Crystal  Space group  Functional  Remark  Average electron effective mass [m0]
BaAsSe2  C2  r²SCAN+rVV10  -  0.41
vacancy-ordered double perovskite cesium tin(IV) iodide  -  r²SCAN+rVV10  -  0.23
Sr₂PdH₄  I4/mmm, #139  DFT (r2SCAN)  -  0.43
Rb₃AuI₂  Immm, #71  SG4  -  0.71
Tl₃Cd₂I₇  Pbam, #55  r²SCAN+rVV10  -  0.30
Tl₂BiSbTe₄  P2/m, #10  r²SCAN+rVV10  -  0.14
Na₂RuO₃  C2/m, #12  DFT (r2SCAN)  -  18.00
Al₂CO (aluminum monoxycarbide)  I4̄2d, #122  r²SCAN+rVV10  -  0.37
Cs₂RbCrO₄  C2, #5  r²SCAN+U  -  9.60
MoSSe  Pm, #6  r²SCAN+D3(BJ)  -  0.66
Li2ScPuTe4  P2/m  r²SCAN+rVV10  -  7.50
C7H15ClN2O  P21  r²SCAN+rVV10  -  3.60
C₇H₇N₅O₃  P1̄, #2  r²SCAN+rVV10  -  4.10
BaSrBeAs2  Cmc21  HSE12s+SOC  doubtful: the gap is so narrow that the bands may be inverted  0.58
LaInTe₂  R3̄m, #166  r²SCAN+rVV10  -  0.67
AlAsO₄ (aluminum arsenate)  Cmcm, #63  LAK  -  0.41